Calculated properties

[r²SCAN+rVV10] SrY2Se4 (Pnma): conventional cell volume (Z = 4) = 770.3 Å³, volume per atom = 27.51 Å³
[r2SCAN meta-GGA] KLiTlAs (R3m): volume of the conventional unit cell (hexagonal axes, Z = 3) = 339.3 Å³